TaSi3C2Ge2 (P-4m2) by DFT-PBEsol => volume of the unit cell 115.6 Å³, number of atoms in the cell 8, volume per atom 14.45 Å³
NaCrTiS4 (Cm) by DFT-r2SCAN => volume of the unit cell (14 atoms) 285.4 Å³
TlCu2AsCl6 (R-3) by r2SCAN+rVV10 => volume of the unit cell (hexagonal axes) 770.1 Å³, number of formula units Z 3
MoPtSe4 (P-6m2) by PBE+D3(BJ) => volume of the unit cell 120.5 Å³, number of formula units Z 1
ScInYN3 (P3m1) by DFT-PBEsol => volume of the unit cell (Z = 1) 75.76 Å³
MgCu2SiSe3Te (Cm) by SevenNet-l3i5 (machine-learned potential) => volume of the unit cell 383.2 Å³, number of formula units Z 2
LiAgF4 (I-4) by HSEsol => volume of the unit cell 182.2 Å³, number of atoms in the cell 12
Y6IrS12 (R-3) by DFT-r2SCAN => volume of the unit cell (hexagonal axes) 1311 Å³, number of atoms in the cell 57
thallous perchlorate (TlClO4) (Pnma) by DFT-r2SCAN => volume of the unit cell (24 atoms) 400.3 Å³, volume per atom 16.68 Å³
RbTlIn2Cl4 (P2/m) by PBEsol0+SOC => volume of the unit cell (8 atoms) 259.9 Å³
LiAgIn2Se4 (I-4) by DFT-PBEsol => volume of the unit cell 424.1 Å³, number of formula units Z 2
MgMn2Pt3 (P4/mmm) by DFT-r2SCAN => volume of the unit cell 89.94 Å³, number of atoms in the cell 6, volume per atom 14.99 Å³
chalcopyrite silver gallium diselenide (I-42d) by DFT-PBEsol => volume of the unit cell (16 atoms) 389.0 Å³
Ga7P2As2Sb3 (R3m) by r2SCAN0 => volume of the unit cell (hexagonal axes, Z = 3) 1014 Å³
Sc3NiAl5 (P-62m) by DFT-r2SCAN => volume of the unit cell 158.0 Å³, number of atoms in the cell 9
Rb2AgNbO4 (I-42m) by DFT-r2SCAN => volume of the unit cell (16 atoms) 329.2 Å³
Cd4ZnSeS4 (Cm) by SevenNet-l3i5 (machine-learned potential) => volume of the unit cell (20 atoms) 511.0 Å³, volume per atom 25.55 Å³
HfZrTi2O8 (Pmm2) by MACE-MPA-0 (machine-learned potential) => volume of the unit cell 123.6 Å³, number of atoms in the cell 12
Li5Ca3MnN6 (P21/m) by DFT-r2SCAN => volume of the unit cell (Z = 2) 354.9 Å³, volume per atom 11.83 Å³
Hf2ZrTiO8 (Cmm2) by DFT-r2SCAN => volume of the unit cell 288.5 Å³, number of formula units Z 2
Mo5Si (Cmmm) by HISS => volume of the unit cell (Z = 2) 176.6 Å³, volume per atom 14.72 Å³
SrPdCd2 (Cmcm) by DFT-r2SCAN => volume of the unit cell (Z = 4) 385.1 Å³, volume per atom 24.07 Å³
WCo3Ni4 (I4/mmm) by DFT-PBEsol => volume of the unit cell 174.8 Å³, number of atoms in the cell 16
Ba2ScN4 (I4/mmm) by DFT-r2SCAN => volume of the unit cell (Z = 2) 251.7 Å³, volume per atom 17.98 Å³